crystal & symmetry & theory & result \\
\hline
Hf3CuZn12 & P4/mmm & DFT (r2SCAN) & hull distance 30 meV/atom; atomization energy per atom 2.72 eV/atom; total DOS at the Fermi energy 0.33 per eV per atom; band-structure Sommerfeld coefficient γ$_{band}$ 12.5 mJ/(mol K²); mass density 9.42 g cm⁻³; spin-orbit-corrected formation energy per atom -0.181 eV/atom \\
Ag$_2$CuGeS$_4$ & Pmn2$_1$ & DFT (r2SCAN) & hull distance 30 meV/atom; atomization energy per atom 3.45 eV/atom; total DOS at the Fermi energy 0.66 per eV per atom; band-structure Sommerfeld coefficient γ$_{band}$ 12.40 mJ/(mol K²); mass density 4.81 g cm⁻³ \\
fluorite-type PtSn$_2$ & Fm$\bar{3}$m & DFT (r2SCAN) & linear CTE α$_{avg}$ (300 K) 11.67 ×10⁻⁶ K⁻¹; mode-averaged Grüneisen parameter at T = 300 K 2.096; Cp (300 K) 75.15 J/(mol K); entropy (298.15 K) 129.57 J/(mol K) \\
Au$_2$Zn$_8$Ga intermetallic & C2/m & DFT (r2SCAN) & hull distance 65 meV/atom; atomization energy per atom 2.02 eV/atom; total DOS at the Fermi energy 0.27 per eV per atom; band-structure Sommerfeld coefficient γ$_{band}$ 6.9 mJ/(mol K²); mass density 9.74 g cm⁻³; spin-orbit-corrected formation energy per atom -0.072 eV/atom \\